Computed values

VZr2CN2 (Imm2) by PBEsol → polycrystalline longitudinal elastic wave velocity v<sub>l</sub> 8.282 km/s, aggregate shear-wave velocity V<sub>S</sub> 4.803 km/s, elastic-constant Debye temperature T<sub>D</sub> 712.5 K
BaNi2Sb2 (P21/m) by r2SCAN → density of states at the Fermi level with spin-orbit coupling 0.66 per eV per atom
hexagonal NbRhZn (P6<sub>3</sub>/mmc, #194) by r2SCAN → CIE 1976 lightness 83, redness (a*) -2, CIE b* 1, chroma (C*<sub>ab</sub>) 2
rhombohedral CaAu<sub>4</sub>Zn<sub>2</sub>Al (R-3m, #166) by r2SCAN → bandwidth of hyperbolic dispersion 0.00 eV, average imaginary part of the interband relative permittivity (800–2500 nm) 41
SiS2-type BeCl<sub>2</sub>, at 300 K by r2SCAN+rVV10 → median phonon group velocity (heat-carrying modes, κ<sub>max</sub> direction) 4.6 km/s, median lifetime of heat-carrying phonons along the direction of highest thermal conductivity 2.4 ps
orthorhombic SrNiGe<sub>2</sub>(100) surface (Cmmm, #65), 10.3 Å film by HSE06 (remark: doubtful: it includes the strain energy of another functional's geometry) → surface energy σ 0.89 J m-2
Rb6At2Cl3 (C2/m) by r2SCAN+rVV10 → shortest Rb–Cl bond length 3.30 Å, shortest Rb–At bond length 3.66 Å
I4/mcm Fe2B(001) on I41md NbAs(001) by r2SCAN+rVV10 → smallest cross-interface atomic separation 2.22 Å
AlSiCN (P3m1), holes by r2SCAN + SOC → Seebeck coefficient at 600 K and a carrier concentration of 1e+18 cm⁻³ 694 uV/K, Seebeck coefficient at 600 K and a carrier concentration of 1e+19 cm⁻³ 496 uV/K, Seebeck coefficient at 600 K and a carrier concentration of 1e+20 cm⁻³ 300 uV/K, Seebeck coefficient at 600 K and a carrier concentration of 1e+21 cm⁻³ 121 uV/K
TlErIn2Br6 (R3) by r2SCAN+rVV10 (remark: 4f levels left out) → hull distance 39 meV atom⁻¹, density 5.18 g cm⁻³, formation energy E<sub>f</sub> calculated with spin–orbit coupling (SOC) -1.280 eV per atom
rhombohedral Cs<sub>2</sub>PaW<sub>3</sub>O<sub>12</sub> (R-3m, #166) by r2SCAN → reflectance at 450 nm 17 %, reflectance at 550 nm 14 %, reflectance at 633 nm 12 %, reflectance at 650 nm 12 %
R-3m PdCoO2(01-12) on Fd-3m C(110) by r2SCAN+rVV10 with HSE06 band edges (remark: this method failed a lab check: a barrier's change between two metals on one substrate) → n-SBH 3.65 eV, p-SBH 1.65 eV